Simulation summary

Formula & Symmetry & System & Functional & Remark & Result \\
\hline
ordered Hf₂Ga₀.₅Al₀.₅N & P6̄m2 & on the lattice of Ti4GaAlN2 & DFT-r2SCAN & - & average nearest-neighbour interatomic distance 2.281 Å; mean distance between the hafnium site and the 3 closest atoms 2.138 Å \\
C14 WBe₂ & - & - & DFT-r2SCAN & - & ⟨q_Bader⟩(W) -1.62 e; ⟨q_Bader⟩(Be) 0.81 e \\
Sb₂S₃ & P2₁/c & electrons & HSE06 + SOC & - & Seebeck coefficient at 600 K and a carrier concentration of 1e+18 cm⁻³ -591 μV/K; Seebeck coefficient at 600 K and a carrier concentration of 1e+19 cm⁻³ -395 μV/K; Seebeck coefficient at 600 K and a carrier concentration of 1e+20 cm⁻³ -213 μV/K; Seebeck coefficient at 600 K and a carrier concentration of 1e+21 cm⁻³ -97 μV/K \\
Cu₂MnTe₄ & Imma & - & DFT-r2SCAN & - & Te 5p orbital occupancy per atom 4.5; mean energy of the filled tellurium 5p states measured from the Fermi level -3.04 eV \\
HoPt & Pnma & (101) surface & DFT-r2SCAN & - & γ_surf 1.35 J/m^2 \\
La₆Sn₂BiTe₃ & C2/m & - & r2SCAN+rVV10 & - & (ρλ)_max (worst transport axis) 57.2 ×10⁻¹⁶ Ω m² \\
ScRhGa₂ & Cmcm & - & DFT-r2SCAN & metallic, and in good metals electrons carry most of the heat & bulk modulus divided by modulus of rigidity 4.28; P-wave velocity VP 4.76 km/s; sound velocity vT (shear mode) 2.01 km/s; mean acoustic wave velocity 2.27 km/s; Debye temperature 266 K; lower limit of lattice thermal conductivity 0.75 W/mK \\
PtNiGe2 & P21/m & (010) surface, 3.6 Å film & DFT-PBEsol & - & work function 4.95 eV \\
Y₂GeI₂ & R3̄m & - & DFT-r2SCAN & - & r2SCAN band gap without spin-orbit coupling 0.40 eV \\
BaRhIn3 & Cmmm & - & DFT-r2SCAN & - & ⟨V_Bader⟩(Ba) 28.5 Å3; ⟨V_Bader⟩(Rh) 22.7 Å3; ⟨V_Bader⟩(In) 26.3 Å3 \\
SnZnO₂ & P1̄ & neutral Sn vacancy (4-fold site), 32-atom cell, from the pure elements & r2SCAN+rVV10 & - & formation energy 2.04 eV \\
zircon GdVO₄ & - & - & DFT-HSE06 & - & theoretical band gap 4.52 eV \\
Y₂Au₃Si & Pmm2 & - & TPSS & doubtful: it includes the strain energy of another functional's geometry & E_f -0.79 eV atom⁻¹ \\
Sc5SbSe4 & Immm & - & r2SCAN+rVV10 & - & E_f -1.68 eV atom⁻¹ \\
Sr4Pt2Ag & R-3m & - & DFT-r2SCAN & - & colour parameter L* 77; CIELAB a* (+ red, − green) -4; yellowness (b*) 13; colour coordinate C* (CIELAB) 13 \\
RhTaO₄ & I4₁md & - & DFT-r2SCAN & - & electron effective mass 2.30 m_e \\